Calculated properties

| Compound | Space group | Theory | Remark | Highest zone-center phonon [cm⁻¹] |
|---|---|---|---|---|
| Cu3HgO2 | P2 | r²SCAN | without LO-TO splitting | 681 |
| CaSrF2 | R-3m | GGA-PBEsol | without LO-TO splitting | 291 |
| CoO6RuSr2 | C2/m | r2SCAN+U | without LO-TO splitting | 760 |
| HgGa4Bi4Se | R3m | r²SCAN | without LO-TO splitting | 229 |